Within r2SCAN, MgMnGa (space group P21/m) is found to have a maximum local spin magnetic moment μ_spin within a sphere of 3.75 Bohr magnetons. Cu2CdGeSe2S2 (space group C2) was studied in r2SCAN, where its phonon cut-off frequency ν_max equals 368 cm⁻¹, its maximum longitudinal phonon frequency at the Gamma point equals 368 cm⁻¹, its average phonon frequency equals 171 cm⁻¹, its Debye temperature from the mean phonon frequency equals 327 K, its largest phonon band gap equals 38 cm⁻¹ and its zero-point energy equals 31.7 meV atom⁻¹. Within LDA, CsRb2GaF6 (space group P-1) (remark: doubtful: it includes the strain energy of another functional's geometry) is found to have a mixing energy relative to Rb3GaF6 and Cs3GaF6 in the P-1 structure of 20.18 meV atom⁻¹. Within r2SCAN+rVV10, C5H4BrClCuN (space group P21/c) is found to have an elastic shear modulus of 5.4 GPa, an E of 14.5 GPa, a transverse contraction ratio of 0.34, a density ρ of 2.57 g/cc, an inverse volume compressibility of 14.8 GPa and a universal elastic anisotropy (A_U) of 1.4. Conduction electrons in Sr3Se2S (space group Immm) was studied in r2SCAN+SOC, where its absolute Seebeck coefficient S(T = 900 K) at doping level N = 1e+18 cm⁻³ equals -635 uV/K, its absolute Seebeck coefficient S(T = 900 K) at doping level N = 1e+19 cm⁻³ equals -437 uV/K, its absolute Seebeck coefficient S(T = 900 K) at doping level N = 1e+20 cm⁻³ equals -244 uV/K and its absolute Seebeck coefficient S(T = 900 K) at doping level N = 1e+21 cm⁻³ equals -87 uV/K. Within r2SCAN, Rh3In2S2 shandite is found to have an interband contribution to ε_2 at 3 eV of 9.3 and an interband contribution to ε_2 at 5 eV of 8.3. Within r2SCAN+rVV10, Y4Bi2S9 (space group P-3c1) is found to have a CBM effective mass of 1.70 m_0. Mg_La in lanthanum zirconate (space group C2/m) was studied in r2SCAN with HSE06 band edges, where its N_unpaired (q = +2) equals 1, its N_unpaired (q = +1) equals 0.00, its N_unpaired (q = 0) equals 1 and its N_unpaired (q = -1) equals 0.00. Within r2SCAN, Zr2PdAl6 (space group P-3m1) is found to have a Pd–Al nearest-neighbor distance of 2.48 Å and a Zr–Al nearest-neighbor distance of 2.95 Å. BiMg2ZrO6 (space group R3) was studied in r2SCAN, where its average on-site IFC (Bi) equals 270 N/m, its average on-site IFC (Mg) equals 157 N/m, its average on-site IFC (Zr) equals 319 N/m and its average on-site IFC (O) equals 165 N/m. NiSi(001)/Ca2SiO4(100) was studied in r2SCAN+rVV10, where its minimum distance across the interface d_min equals 1.83 Å and its interface dipole barrier equals 3.76 eV. Bi2Al4O9 (space group Pbam) was studied in r2SCAN, where its static dielectric constant κ equals 12.7. N_S in molybdenum disulphide (space group P63/mmc) was studied in the study of a defect (r2SCAN+rVV10, against HSE06's band edges), where its defect formation energy at mid-gap under the most favorable growth conditions equals 1.08 eV. Within r2SCAN, NdTa3O9 (space group P21/m) (remark: has imaginary modes; without LO-TO splitting) is found to have a top zone-centre optical mode of 961 cm⁻¹. TaNi2Au (space group I-4m2) was studied in r2SCAN, where its Ni–Au nearest-neighbor distance equals 2.61 Å and its Ta–Ni nearest-neighbor distance equals 2.61 Å. RuPdZnGa (space group Pmmm) was studied in r2SCAN, where its V_zz(Ga) equals 5.53 ×10²¹ V/m², its Ga-site field-gradient asymmetry parameter equals 0.97, its magnitude of the Ga quadrupole coupling constant equals 22.9 MHz and its highest-frequency Ga NQR line equals 13.1 MHz.